First-principles data

When Mg5Rh3 (space group I4/mmm) is calculated with DFT-r2SCAN, the plasma frequency is 4.84 eV, the rms Fermi velocity is 7.05 ×10⁵ m/s, the resistivity times mean free path is 15.5 ×10⁻¹⁶ Ω m², the lowest plasma frequency is 4.78 eV, the highest plasma frequency is 4.97 eV and the resistivity times mean free path along best axis is 15.3 ×10⁻¹⁶ Ω m².
We ran DFT-r2SCAN on CrFe3B2 (space group Fmm2) and found that its plasma frequency is 3.10 eV, its rms Fermi velocity is 2.48 ×10⁵ m/s, its resistivity times mean free path is 14.0 ×10⁻¹⁶ Ω m², its lowest plasma frequency is 2.67 eV, its highest plasma frequency is 3.49 eV and its resistivity times mean free path along best axis is 11.6 ×10⁻¹⁶ Ω m².
We ran DFT-r2SCAN on Y3Ni4Ga4 (space group I-43m) and found that its plasma frequency is 2.94 eV, its rms Fermi velocity is 3.31 ×10⁵ m/s, its resistivity times mean free path is 20.2 ×10⁻¹⁶ Ω m² and its spin polarisation of current is 44 %.
When YHfRh (space group Pnma) is calculated with DFT-r2SCAN, the plasma frequency is 2.45 eV, the rms Fermi velocity is 2.46 ×10⁵ m/s, the resistivity times mean free path is 22.6 ×10⁻¹⁶ Ω m², the lowest plasma frequency is 2.08 eV, the highest plasma frequency is 2.99 eV and the resistivity times mean free path along best axis is 16.5 ×10⁻¹⁶ Ω m².
When Ag3MnI2F6 (space group C2/m) is calculated with r2SCAN+U, the plasma frequency is 1.51 eV, the rms Fermi velocity is 2.09 ×10⁵ m/s, the resistivity times mean free path is 50.6 ×10⁻¹⁶ Ω m², the lowest plasma frequency is 0.90 eV, the highest plasma frequency is 1.93 eV and the resistivity times mean free path along best axis is 33.5 ×10⁻¹⁶ Ω m².
When Ce3Ru2Au2Si4 (space group Immm) is calculated with DFT-r2SCAN, the plasma frequency is 1.90 eV, the rms Fermi velocity is 2.29 ×10⁵ m/s, the resistivity times mean free path is 33.9 ×10⁻¹⁶ Ω m², the lowest plasma frequency is 1.64 eV, the highest plasma frequency is 2.15 eV and the resistivity times mean free path along best axis is 26.5 ×10⁻¹⁶ Ω m².
We ran DFT-r2SCAN on GdCdSn2 (space group P4/mmm) and found that its plasma frequency is 5.61 eV, its rms Fermi velocity is 8.81 ×10⁵ m/s, its resistivity times mean free path is 14.6 ×10⁻¹⁶ Ω m², its lowest plasma frequency is 5.10 eV, its highest plasma frequency is 5.85 eV and its resistivity times mean free path along best axis is 13.8 ×10⁻¹⁶ Ω m².
We ran DFT-r2SCAN on Ac2TlIn (space group Fm-3m) and found that its plasma frequency is 3.91 eV, its rms Fermi velocity is 5.44 ×10⁵ m/s and its resistivity times mean free path is 19.7 ×10⁻¹⁶ Ω m².